DFT results

compound & symmetry & method & result \\
\hline
LaCuAgZn3 & P-6m2 & r²SCAN & interband part of Im ε(ω) at a photon energy of 0.5 eV 71; interband part of Im ε(ω) at a photon energy of 0.75 eV 59; interband part of Im ε(ω) at a photon energy of 1 eV 36; interband part of Im ε(ω) at a photon energy of 1.25 eV 25; interband part of Im ε(ω) at a photon energy of 1.5 eV 21; interband part of Im ε(ω) at a photon energy of 2 eV 15 \\
Bi2Au7 & R-3m, No. 166 & r²SCAN & interband part of Im ε(ω) at a photon energy of 0.5 eV 79; interband part of Im ε(ω) at a photon energy of 0.75 eV 63; interband part of Im ε(ω) at a photon energy of 1 eV 43; interband part of Im ε(ω) at a photon energy of 1.25 eV 36; interband part of Im ε(ω) at a photon energy of 1.5 eV 39; interband part of Im ε(ω) at a photon energy of 2 eV 22 \\
CrPbO3 & Pm-3m, No. 221 & r²SCAN+U & interband part of Im ε(ω) at a photon energy of 0.5 eV 24; interband part of Im ε(ω) at a photon energy of 0.75 eV 17; interband part of Im ε(ω) at a photon energy of 1 eV 6.1; interband part of Im ε(ω) at a photon energy of 1.25 eV 1.9; interband part of Im ε(ω) at a photon energy of 1.5 eV 1.7; interband part of Im ε(ω) at a photon energy of 2 eV 1.3 \\
InSbS2 & R-3m, No. 166 & r²SCAN+rVV10 & interband part of Im ε(ω) at a photon energy of 0.5 eV 0.00; interband part of Im ε(ω) at a photon energy of 0.75 eV 0.03; interband part of Im ε(ω) at a photon energy of 1 eV 0.46; interband part of Im ε(ω) at a photon energy of 1.25 eV 1.0; interband part of Im ε(ω) at a photon energy of 1.5 eV 2.3; interband part of Im ε(ω) at a photon energy of 2 eV 9.4 \\
Y5AsP4 & Immm, No. 71 & r²SCAN & interband part of Im ε(ω) at a photon energy of 3 eV 9.0; interband part of Im ε(ω) at a photon energy of 5 eV 8.7 \\
Rh5Ta4Mg & P4/mmm, No. 123 & r²SCAN & interband part of Im ε(ω) at a photon energy of 3 eV 16; interband part of Im ε(ω) at a photon energy of 5 eV 11 \\
InZrAg2 & Fm-3m, No. 225 & r²SCAN & interband part of Im ε(ω) at a photon energy of 3 eV 13; interband part of Im ε(ω) at a photon energy of 5 eV 12 \\
GaInPd2 & P21, No. 4 & r²SCAN & interband part of Im ε(ω) at a photon energy of 3 eV 13; interband part of Im ε(ω) at a photon energy of 5 eV 6.4 \\
CuY6S5 & C2/m, No. 12 & r²SCAN & interband part of Im ε(ω) at a photon energy of 3 eV 3.3; interband part of Im ε(ω) at a photon energy of 5 eV 4.4 \\
AuPd2Ba2 & C2/m, No. 12 & r²SCAN & interband part of Im ε(ω) at a photon energy of 0.5 eV 32; interband part of Im ε(ω) at a photon energy of 0.75 eV 27; interband part of Im ε(ω) at a photon energy of 1 eV 23; interband part of Im ε(ω) at a photon energy of 1.25 eV 15; interband part of Im ε(ω) at a photon energy of 1.5 eV 12; interband part of Im ε(ω) at a photon energy of 2 eV 11 \\
Zn2Ni6Ge & P-62m, No. 189 & r²SCAN & interband part of Im ε(ω) at a photon energy of 3 eV 8.6; interband part of Im ε(ω) at a photon energy of 5 eV 8.5 \\
La2GeS & R-3m, No. 166 & r²SCAN+rVV10 & interband part of Im ε(ω) at a photon energy of 0.5 eV 22; interband part of Im ε(ω) at a photon energy of 0.75 eV 18; interband part of Im ε(ω) at a photon energy of 1 eV 14; interband part of Im ε(ω) at a photon energy of 1.25 eV 13; interband part of Im ε(ω) at a photon energy of 1.5 eV 12; interband part of Im ε(ω) at a photon energy of 2 eV 7.8 \\
ZnPtMg & Cmcm, No. 63 & r²SCAN & interband part of Im ε(ω) at a photon energy of 3 eV 7.2; interband part of Im ε(ω) at a photon energy of 5 eV 5.2 \\
orthorhombic NiMo2B2 & - & r²SCAN & interband part of Im ε(ω) at a photon energy of 0.5 eV 74; interband part of Im ε(ω) at a photon energy of 0.75 eV 53; interband part of Im ε(ω) at a photon energy of 1 eV 41; interband part of Im ε(ω) at a photon energy of 1.25 eV 34; interband part of Im ε(ω) at a photon energy of 1.5 eV 28; interband part of Im ε(ω) at a photon energy of 2 eV 27 \\
Mn2LaSi2B & P4/mmm, No. 123 & r²SCAN & interband part of Im ε(ω) at a photon energy of 3 eV 14; interband part of Im ε(ω) at a photon energy of 5 eV 11 \\
Nb8PdSi2Sb4 & I-42m & r²SCAN & interband part of Im ε(ω) at a photon energy of 0.5 eV 45; interband part of Im ε(ω) at a photon energy of 0.75 eV 27; interband part of Im ε(ω) at a photon energy of 1 eV 29; interband part of Im ε(ω) at a photon energy of 1.25 eV 29; interband part of Im ε(ω) at a photon energy of 1.5 eV 28; interband part of Im ε(ω) at a photon energy of 2 eV 23 \\